Simulation summary

compound & symmetry & method & result \\
\hline
RhIn & P63/mmc & DFT (r2SCAN) & cell volume (4 atoms) 76.08 Å³ \\
IrAgGa6 & P-6m2 & PET-OMAD-S (machine-learned potential) & unit-cell volume (8 atoms) 136.1 Å³ \\
Zn$_5$SeTe$_4$ & R3m & Stillinger-Weber (force field) & conventional cell volume (hexagonal axes) 816.0 Å³; number of formula units Z 3; volume per atom 27.20 Å³ \\
BaAu$_3$Si$_2$ & C2/m & DFT (r2SCAN) & conventional cell volume 269.9 Å³; number of formula units Z 2 \\
TiSi$_4$C$_5$ & R3m & r²SCAN+rVV10+SOC & unit cell volume (hexagonal axes, Z = 3) 324.9 Å³ \\
HgAl$_2$S$_4$ & Pc & r²SCAN+rVV10 & conventional cell volume (Z = 2) 311.8 Å³; volume per atom 22.27 Å³ \\
In2Ga3N5 & I-4m2 & AM05 & volume of the unit cell (20 atoms) 257.9 Å³ \\
BaLaPd$_2$Ga$_2$ & P$\bar{3}$m1 & MACE-MPA-0 (machine-learned potential) & unit cell volume 152.7 Å³; number of formula units Z 1 \\
Ti3O5 & Cmc21 & r²SCAN+U & conventional cell volume (Z = 4) 378.6 Å³; volume per atom 11.83 Å³ \\
Mg$_3$Eu$_2$Sb$_4$ & Cmce & PBE+U & unit-cell volume (Z = 4) 995.0 Å³ \\
SrCu$_2$P$_4$ & I4/mmm & DFT (r2SCAN) & cell volume 257.8 Å³; number of atoms in the cell 14 \\
SrLa$_2$CSn & P4/mmm & HISS & cell volume V (Z = 1) 145.1 Å³ \\
SrGa$_2$P$_2$ & P6$_3$/mmc & DFT (PBE) & volume of the conventional unit cell 229.0 Å³; number of atoms in the cell 10 \\
MgYNi4 & F-43m & PET-OMat-S (machine-learned potential) & conventional cell volume 340.6 Å³; number of atoms in the cell 24 \\
Ti3VB6 & Amm2 & DFT (r2SCAN) & unit-cell volume 179.8 Å³; number of formula units Z 2 \\
AlBS$_3$ & C2/c & HSEsol & unit cell volume (Z = 8) 605.2 Å³ \\
Nb$_2$Fe$_3$Cu & P6$_3$/mmc & DFT (r2SCAN) & unit cell volume (Z = 2) 161.8 Å³ \\
Sc8RePt2 & C2/m & DFT (r2SCAN) & unit-cell volume 454.7 Å³; number of formula units Z 2 \\
ZrMo2O8 & C2/c & DFT (r2SCAN) & conventional cell volume (Z = 4) 575.1 Å³; volume per atom 13.07 Å³ \\
AgCdHgBSe4 & I-4 & DFT-LDA & unit cell volume (16 atoms) 360.9 Å³ \\
Ca$_3$Fe$_2$Re$_2$O$_{12}$ & P1 & r²SCAN+U & unit cell volume 226.9 Å³; number of atoms in the cell 19 \\
Pt3CdGa2 & P6/mmm & DFT (r2SCAN) & unit cell volume 108.8 Å³; number of atoms in the cell 6 \\
BTl$_3$Al$_3$Sb$_7$ & R3m & DFT (PBEsol) & volume of the conventional unit cell (hexagonal axes) 1285 Å³; number of formula units Z 3; volume per atom 30.59 Å³ \\
La$_2$SnO$_5$ & Pnma & hybrid DFT (HSE06) & unit cell volume (Z = 4) 491.5 Å³ \\